First-principles data

[r²SCAN] Sr2FeTaO6 (P4/mmm) (remark: other calculations of this phase find no net moment): total spin moment = 4.70 μB per formula unit
[r²SCAN+U] Zn3Mn5O8 (Pmc21): net magnetic moment = 0.00 μB/formula unit